Compound; Symmetry; Case; Theory; Poisson's ratio (Hill average); Longitudinal speed of sound in a polycrystal [km/s]; Transverse speed of sound in a polycrystal [km/s]; Elastic Debye temperature [K]
Ca3SiO5; P-43m, No. 215; -; BEEF-vdW; 0.322; 7.041; 3.611; 497.9
WAg3; Pmmm, No. 47; -; DFT-PBEsol; 0.359; 4.214; 1.974; 261.1
Sr2ScAlO6; Fm-3m, No. 225; -; DFT-PBEsol; 0.307; 7.048; 3.717; 538.8
ScNiSb; F-43m, No. 216; on the lattice of LuNiSb; AM05+U; 0.209; 4.935; 2.992; 367.6
CaAuC2; Amm2; -; DFT-PBEsol; 0.281; 4.598; 2.538; 345.1